Calculated properties

formula & symmetry & theory & unit cell volume (Z = 2) [Å³] \\
\hline
Ta5WNb6 & Immm & SevenNet-l3i5 (machine-learned potential) & 436.2 \\